Compound & Space group & Method & Result \\
\hline
BaCuAsS4 & I-4 & r2SCAN+rVV10 & shortest As–S bond length 2.21 Å; shortest Cu–S bond length 2.25 Å; shortest Ba–S bond length 3.13 Å \\
Sr2ZrVO6 & P-1 & r2SCAN+U & shortest V–O bond length 1.85 Å; shortest Zr–O bond length 2.03 Å; shortest Sr–O bond length 2.58 Å \\
tetragonal YPd9Zn2 & P4/mmm & r²SCAN & shortest Pd–Zn bond length 2.70 Å; nearest-neighbour Pd–Pd distance 2.71 Å; shortest Y–Pd bond length 2.83 Å \\
RbGa2I8 & C2/m & r2SCAN+rVV10 & shortest Ga–I bond length 2.53 Å; shortest Rb–I bond length 3.71 Å \\
WNiB2 & Pnma & r²SCAN & nearest-neighbour B–B distance 1.77 Å; shortest Ni–B bond length 1.96 Å; shortest W–B bond length 2.36 Å \\
orthorhombic Co3Si & Pnma & r²SCAN & shortest Co–Si bond length 2.29 Å \\
tetragonal Rb2HfBr5F & I4mm & r2SCAN+rVV10 & shortest Hf–F bond length 1.93 Å; shortest Hf–Br bond length 2.62 Å; shortest Rb–Br bond length 3.67 Å \\
trigonal Mg2Ni12P7 & P-3 & r²SCAN & shortest Ni–P bond length 2.19 Å; shortest Mg–P bond length 2.77 Å \\
Cu7Ag & Fmmm & r²SCAN & nearest-neighbour Cu–Cu distance 2.48 Å; shortest Cu–Ag bond length 2.59 Å \\
Ti4VIr5 & Pmmm & r²SCAN & nearest-neighbour V–V distance 2.54 Å; shortest Ti–Ir bond length 2.61 Å; shortest V–Ir bond length 2.65 Å \\
orthorhombic Gd4GaSbS9 & Aea2 & r²SCAN & shortest Ga–S bond length 2.27 Å; shortest Sb–S bond length 2.45 Å; shortest Gd–S bond length 2.71 Å \\
triclinic Cs2B4O5(OH)4·H2O & P-1 & r²SCAN & shortest H–O bond length 0.97 Å; shortest B–O bond length 1.36 Å; shortest Cs–O bond length 3.00 Å \\
hexagonal Sr3N & P63/mcm & r2SCAN+rVV10 & shortest Sr–N bond length 2.58 Å \\
NbAu2 & P6/mmm & r²SCAN & nearest-neighbour Au–Au distance 2.69 Å; nearest-neighbour Nb–Nb distance 2.74 Å \\
SrBi2PuO8 & Cmmm & r²SCAN & shortest Pu–O bond length 2.01 Å; shortest Bi–O bond length 2.17 Å; shortest Sr–O bond length 2.41 Å \\
monoclinic Lu5Os2O12 & C2/m & r²SCAN & shortest Os–O bond length 1.95 Å; shortest Lu–O bond length 2.13 Å \\
orthorhombic MnSbTe3 & Pnma & r2SCAN+rVV10 & shortest Mn–Te bond length 2.71 Å; shortest Sb–Te bond length 2.88 Å \\
RbPt(PO4)2 & P-3 & r²SCAN & shortest P–O bond length 1.49 Å; shortest Pt–O bond length 1.97 Å; shortest Rb–O bond length 2.99 Å \\
orthorhombic Pd5AuAl6 & Cmmm & r²SCAN & shortest Pd–Al bond length 2.61 Å; shortest Au–Al bond length 2.67 Å \\
rhombohedral Cs4CaCl6 & R-3c & r2SCAN+rVV10 & shortest Ca–Cl bond length 2.75 Å; shortest Cs–Cl bond length 3.38 Å \\
tetragonal TiMnRuGe & I-4m2 & r²SCAN & shortest Mn–Ge bond length 2.65 Å; shortest Ti–Mn bond length 2.65 Å; shortest Ti–Ru bond length 2.65 Å \\
Rh2PdIn3 & P-3m1 & r²SCAN & shortest Rh–In bond length 2.76 Å; shortest Pd–In bond length 2.79 Å \\
Y3VO6 & R-3 & r2SCAN+U & shortest V–O bond length 2.03 Å; shortest Y–O bond length 2.22 Å \\
hexagonal CaCu3Zn2 & P6/mmm & r²SCAN & shortest Cu–Zn bond length 2.51 Å; shortest Ca–Zn bond length 2.99 Å \\